Compound & Space group & Theory & Result \\
\hline
NiCoFeV & Pmmm & r2SCAN & stiffness matrix element C11 240 GPa; stiffness matrix element C12 129 GPa; stiffness matrix element C13 142 GPa; stiffness matrix element C22 315 GPa; stiffness matrix element C23 153 GPa; stiffness matrix element C33 263 GPa \\
NpNaH₂Cl₈ & P1̄ & r2SCAN+rVV10 & stiffness matrix element C44 6.0 GPa; stiffness matrix element C55 6.7 GPa; stiffness matrix element C66 2.1 GPa; stiffness matrix element C14 -2.5 GPa; stiffness matrix element C15 0.2 GPa; stiffness matrix element C16 -1.5 GPa \\
Co4GeAs3 & Pm & r2SCAN & stiffness matrix element C44 99.5 GPa; stiffness matrix element C55 122 GPa; stiffness matrix element C66 122 GPa; stiffness matrix element C15 1.2 GPa; stiffness matrix element C25 0.1 GPa; stiffness matrix element C35 1.4 GPa \\
Ca5TaN4F2 & Amm2 & r2SCAN & stiffness matrix element C44 25.0 GPa; stiffness matrix element C55 22.2 GPa; stiffness matrix element C66 37.9 GPa \\
MgWO₆Te & R3 & r2SCAN+rVV10 & stiffness matrix element C15 -6.8 GPa \\
ordered La₃IrTe₀.₅Se₁.₅ & C2/m & r2SCAN+rVV10 & stiffness matrix element C44 43.6 GPa; stiffness matrix element C55 33.1 GPa; stiffness matrix element C66 23.9 GPa; stiffness matrix element C15 10.4 GPa; stiffness matrix element C25 -5.4 GPa; stiffness matrix element C35 -0.2 GPa \\
Hf2TiNi2Pd2As4 & Pm & r2SCAN & stiffness matrix element C11 203 GPa; stiffness matrix element C12 109 GPa; stiffness matrix element C13 94.9 GPa; stiffness matrix element C22 207 GPa; stiffness matrix element C23 109 GPa; stiffness matrix element C33 267 GPa \\
Ru₆YAs₄ & P6̄m2 & r2SCAN & stiffness matrix element C11 362 GPa; stiffness matrix element C12 140 GPa; stiffness matrix element C13 160 GPa; stiffness matrix element C33 317 GPa; stiffness matrix element C44 103 GPa \\
SmGa & Cmcm & r2SCAN & stiffness matrix element C44 34.0 GPa; stiffness matrix element C55 63.5 GPa; stiffness matrix element C66 34.9 GPa \\
MnIr2Ga8 & C2/m & r2SCAN & stiffness matrix element C46 -0.6 GPa \\
Au₅Pd₅Ba₂ & Pmmm & r2SCAN & stiffness matrix element C11 218 GPa; stiffness matrix element C12 78.6 GPa; stiffness matrix element C13 73.8 GPa; stiffness matrix element C22 146 GPa; stiffness matrix element C23 70.1 GPa; stiffness matrix element C33 152 GPa \\
Pd₂SrGeAs & I4mm & r2SCAN & stiffness matrix element C11 154 GPa; stiffness matrix element C12 40.7 GPa; stiffness matrix element C13 71.0 GPa; stiffness matrix element C33 134 GPa; stiffness matrix element C44 42.7 GPa; stiffness matrix element C66 22.0 GPa \\